[r²SCAN] DyTl7 (space group Fm-3m): volume of the unit cell (32 atoms) = 898.9 Å³
[GGA-PBEsol] AgMgPdSr (space group R3m): volume of the unit cell (hexagonal axes, 12 atoms) = 286.3 Å³, volume per atom = 23.85 Å³
[optB86b-vdW] Bi2PoSn2Te4 (space group P-3m1): unit cell volume (9 atoms) = 306.2 Å³
[GGA-PBE] AlCu2O4Sc (space group P-3m1): unit cell volume (8 atoms) = 93.17 Å³, volume per atom = 11.65 Å³